Simulation summary

| crystal | space group | theory | remark | result |
|---|---|---|---|---|
| Cs2AmCl8 | C2/m | r2SCAN+rVV10 | - | unit cell volume (Z = 2) 743.4 Å³ |
| Ge3Hg3Se5Te | C2/m, no. 12 | MACE-MPA-0 (machine-learned potential) | - | unit cell volume 589.8 Å³; number of formula units Z 2 |
| CaNbIr2Al intermetallic | I-4m2, no. 119 | r2SCAN | - | unit cell volume 192.6 Å³; number of atoms in the cell 10 |
| rutile VO2 | P42/mnm, no. 136 | PBEsol | - | unit cell volume 57.76 Å³; number of atoms in the cell 6 |
| RbCuZrSe3 | Cmcm | PBE+D3 | - | unit cell volume 588.2 Å³; number of formula units Z 4; volume per atom 24.51 Å³ |
| niobium cobalt boride NbCoB | Pmma, no. 51 | r2SCAN | - | unit cell volume 199.1 Å³; number of atoms in the cell 18 |
| copper magnesium indium sulfide Cu2MgIn2S5 | Cm, no. 8 | r2SCAN+rVV10 | - | unit cell volume 425.4 Å³; number of formula units Z 2; volume per atom 21.27 Å³ |
| K2Ag2SeTe | P4mm, no. 99 | r2SCAN+D3(BJ) | - | unit cell volume 163.6 Å³; number of formula units Z 1 |
| thortveitite-type In2Si2O7 | - | PBEsol | - | unit cell volume (22 atoms) 265.2 Å³ |
| platinum indium arsenide Pt5InAs | P4/mmm, no. 123 | PBEsol | - | unit cell volume (Z = 1) 113.1 Å³; volume per atom 16.16 Å³ |
| Sc2Ru3Ni intermetallic | R-3m, no. 166 | PBEsol | - | unit cell volume (hexagonal axes) 273.3 Å³; number of atoms in the cell 18 |
| lithium aluminum oxide LiAlO2 | P41212, no. 92 | r2SCAN | - | unit cell volume 166.2 Å³; number of formula units Z 4 |
| CuSO4 | C2/c, no. 15 | r2SCAN | - | unit cell volume 304.2 Å³; number of formula units Z 4 |
| CaPd3Au2 intermetallic | Cmmm, no. 65 | HSE06 | - | unit cell volume 229.6 Å³; number of formula units Z 2; volume per atom 19.14 Å³ |
| barium neodymium oxide BaNd2O4 | Pnma, no. 62 | r2SCAN | - | unit cell volume 481.3 Å³; number of atoms in the cell 28 |
| cesium sodium magnesium phosphide CsNaMg2P2 | P4mm, no. 99 | r2SCAN | - | unit cell volume 163.2 Å³; number of formula units Z 1 |
| BaCaZn2Sn2 | P-3m1 | r2SCAN | doubtful: it relaxed to a cell whose proportions differ from the given one's by over 8% | unit cell volume 167.6 Å³; number of formula units Z 1 |
| FeGe2Te2Se | P1, no. 1 | PBEsol | not the ground state | unit cell volume 268.9 Å³; number of atoms in the cell 12 |
| zirconium molybdenum silicide ZrMoSi | Fmmm, no. 69 | PET-OMAD-S (machine-learned potential) | - | unit cell volume (Z = 8) 386.1 Å³; volume per atom 16.09 Å³ |
| magnesium cadmium oxide MgCdO2 | P3m1, no. 156 | SevenNet-0 (machine-learned potential) | - | unit cell volume (4 atoms) 58.32 Å³ |
| Sr12AuTa7O32 | P1 | HSE06 | - | unit cell volume (52 atoms) 800.3 Å³ |
| AgSbP2Se6 | P21, no. 4 | r2SCAN+rVV10 | - | unit cell volume (Z = 2) 491.2 Å³; volume per atom 24.56 Å³ |
| calcium iron cobalt silicide CaFeCoSi2 | I-4m2, no. 119 | r2SCAN | - | unit cell volume 151.5 Å³; number of formula units Z 2; volume per atom 15.15 Å³ |
| FeB-type HfSi | Pnma | PET-OMAD-S (machine-learned potential) | - | unit cell volume (Z = 4) 133.8 Å³ |
| sodium tin antimonide NaSn2Sb2 | R-3m, no. 166 | r2SCAN+rVV10 | - | unit cell volume (hexagonal axes) 453.2 Å³; number of atoms in the cell 15 |
| potassium sodium antimonide K2NaSb | P63/mmc, no. 194 | PBE | - | unit cell volume 308.1 Å³; number of formula units Z 2; volume per atom 38.51 Å³ |
| LuCuMg3S5 | Cmcm | r2SCAN | - | unit cell volume 720.0 Å³; number of atoms in the cell 40; volume per atom 18.00 Å³ |
| silver tin phosphide Ag3SnP7 | P21/m, no. 11 | r2SCAN | - | unit cell volume 440.5 Å³; number of formula units Z 2 |
| lead silicide PbSi | I-4m2, no. 119 | MACE-MPA-0 (machine-learned potential) | - | unit cell volume 98.71 Å³; number of atoms in the cell 4 |
| Zr2MnRh intermetallic | Immm, no. 71 | PBEsol | - | unit cell volume (32 atoms) 523.4 Å³ |
| tin gold nitride Sn3AuN | Pm-3m, no. 221 | HSE06 | - | unit cell volume 101.7 Å³; number of atoms in the cell 5 |
| In4Te2SeS | P3m1 | PET-MAD-S 1.6+D3(BJ) (machine-learned potential) | - | unit cell volume 251.6 Å³; number of atoms in the cell 8 |